First-principles data

Task: estimate the DFT-r2SCAN result for HfRh5Si (P4/mmm).
Answer: Vzz at the Hf nucleus -0.72 ×10²¹ V/m², electric field gradient asymmetry η at the hafnium nucleus 0.00, absolute value of the nuclear quadrupole coupling constant of hafnium 58.3 MHz, frequency of the uppermost Hf NQR line 12.5 MHz, Vzz at the Si nucleus 1.17 ×10²¹ V/m² and electric field gradient asymmetry η at the silicon nucleus 0.00

Task: estimate the r2SCAN+rVV10 result for YTe3 (Cmcm).
Answer: square root of the a-axis mean-square displacement of Y at 298 K 0.091 Å, RMS atomic displacement (Y, b axis, 298 K) 0.096 Å, r.m.s. amplitude of thermal vibration of Y along the c-axis at T = 298 K 0.095 Å, square root of the a-axis mean-square displacement of Te at 298 K 0.095 Å, RMS atomic displacement (Te, b axis, 298 K) 0.104 Å and r.m.s. amplitude of thermal vibration of Te along the c-axis at T = 298 K 0.096 Å

Task: estimate the DFT-r2SCAN result for rock-salt LuS (Fm-3m, no. 225).
Answer: Bader partial charge averaged over Lu sites 1.70 e and Bader partial charge averaged over S sites -1.70 e

Task: estimate the r2SCAN+rVV10 result for HgAsO3I (P-1, no. 2).
Answer: formation energy -1.0 eV atom⁻¹

Q: What does r2SCAN+rVV10 give for C16H18 (C2/c)?
A: The effective mass of conduction electrons along a direction inclined 2° to the reciprocal lattice vector a* is 1.7 m_e, the electron m* at 2° relative to the c axis is 2.3 m_e and the electron mass parallel to the b-axis is 4.8 m_e.

Task: estimate the DFT-r2SCAN result for GdMn12 (Imm2).
Answer: free-carrier plasma frequency 1.20 eV, rms Fermi velocity ⟨v_F²⟩^(1/2) 1.53 ×10⁵ m/s, product of resistivity and mean free path 56.9 ×10⁻¹⁶ Ω m², min. plasma freq. 0.75 eV, plasma frequency along the direction where it is highest 1.64 eV and ρλ product along the best axis 32.3 ×10⁻¹⁶ Ω m²

Q: What does r2SCAN+rVV10 give for the CuYSrTe3(010) surface (Cmcm, no. 63)?
A: The surface energy σ is 0.6 J m-2.

Task: estimate the r2SCAN+rVV10 result for (ClO2)SbF6 (P2/c).
Answer: effective mass of holes at 2° to the a-axis 7.4 m_e, hole effective mass along the b axis 21 m_e and valence-band hole effective mass at an angle of 2° to the reciprocal axis c* 44 m_e

Q: What does r2SCAN+rVV10 give for I4/m Nb5Se4(110) on I-42d AgInS2(110)?
A: The shortest nearest-neighbour distance across the interface is 2.41 Å and the interface dipole potential step ΔV is -1.30 eV.

Task: estimate the r2SCAN+rVV10 result for TlCuUTe4 (P21/m).
Answer: 5f orbital population per U atom (occupied states) 2.9, normalized first moment of the occupied U 5f projected density of states about EF -0.77 eV, 5s orbital population per Te atom (occupied states) 1.7, normalized first moment of the occupied Te 5s projected density of states about EF -10.91 eV, 5p orbital population per Te atom (occupied states) 4.3 and normalized first moment of the occupied Te 5p projected density of states about EF -2.45 eV

Q: What does r2SCAN+rVV10 give for TaCl4 (C2/m) (at 300 K)?
A: The frequency below which phonons contribute 50% of κL in 100 nm grains is 50 1/cm and the frequency below which phonons contribute 90% of κL in 100 nm grains is 140 1/cm.

Q: What does DFT-r2SCAN give for LuSr2SbO6 (R-3, no. 148)?
A: The absolute value of the nuclear quadrupole coupling constant of lutetium is 457 MHz, the frequency of the uppermost Lu NQR line is 97.9 MHz, the Vzz at the Sb nucleus is 0.51 ×10²¹ V/m², the electric field gradient asymmetry η at the antimony nucleus is 0.00, the absolute value of the nuclear quadrupole coupling constant of antimony is 6.70 MHz and the frequency of the uppermost Sb NQR line is 2.01 MHz.

Task: estimate the SG4 result for Lu5C (R-3m, no. 166).
Answer: formation energy -0.1 eV atom⁻¹

Q: What does r2SCAN+rVV10 give for tetragonal ZnGa2Se4(100) deposited on cubic BaO(100)?
A: The interfacial work of separation is 0.291 J m-2, the shortest nearest-neighbour distance across the interface is 3.26 Å and the interface dipole potential step ΔV is 0.984 eV.

Task: estimate the r2SCAN+rVV10 result for Cu3Rb3As2 (R-3m, no. 166).
Answer: VB1–VB2 splitting 0.00 eV

Q: What does DFT-r2SCAN give for Zn4NbZr (F-43m, no. 216)?
A: The 4d orbital population per Zr atom (occupied states) is 3.6, the normalized first moment of the occupied Zr 4d projected density of states about EF is -1.73 eV, the 4d orbital population per Nb atom (occupied states) is 4.8, the normalized first moment of the occupied Nb 4d projected density of states about EF is -1.55 eV, the 3d orbital population per Zn atom (occupied states) is 9.9 and the normalized first moment of the occupied Zn 3d projected density of states about EF is -7.41 eV.

Q: What does DFT-r2SCAN give for InRhSc (Pnma, no. 62)?
A: The DOS at EF is 0.37 per eV per atom.

Q: What does r2SCAN + spin-orbit coupling give for Sc3MnAg3S8 (R-3m, no. 166)?
A: The MCA constant is 0.020 MJ/m³ and the E_MCA is 0.037 meV per magnetic atom.

Q: What does DFT-r2SCAN give for VBiO4 (C2, no. 5)?
A: The crystal density is 5.80 g cm⁻³, the formation energy with respect to competing phases is 51 meV per atom and the cohesive energy (E_coh) is 5.12 eV atom⁻¹.
Experimentally, VBiO4 (pucherite, Pbcn) has a density of 6.69 g/cm³.

Task: estimate the DFT-r2SCAN result for TaRhO4 (I41md, no. 109).
Answer: pressure shift rate of the highest-frequency vibrational mode 4.4 cm-1/GPa, mode Grüneisen parameter γ(ω_max) 1.31, lowest mode Grüneisen parameter γi, excluding modes below 50 cm-1 -8.1 and B0 250 GPa

Task: estimate the G0W0 with spin-orbit coupling result for CdCs3Te3 (C2/m, no. 12).
Answer: calculated band gap Eg 2.3 eV

Q: What does DFT-r2SCAN give for MgCuO2 (I41/amd, no. 141)?
A: The effective mass of electrons is 1.60 m_e.

Task: estimate the DFT-r2SCAN result for Zr2B3 (Cmcm, no. 63).
Answer: volume per atom 12 Å³ per atom

Q: What does DFT-r2SCAN give for filled skutterudite Ru4CaAs12?
A: The electric field gradient asymmetry η at the arsenic nucleus is 0.54, the absolute value of the nuclear quadrupole coupling constant of arsenic is 100 MHz and the frequency of the uppermost As NQR line is 52.6 MHz.